Calculated properties

crystal & space group & method & result \\
\hline
SnGe & P21/m & DFT (PBE) & conventional cell volume (12 atoms) 360.5 Å³ \\
AlGaInO$_6$Sc & #8 & SevenNet-0 (machine-learned potential) & unit cell volume 244.1 Å³; number of formula units Z 2 \\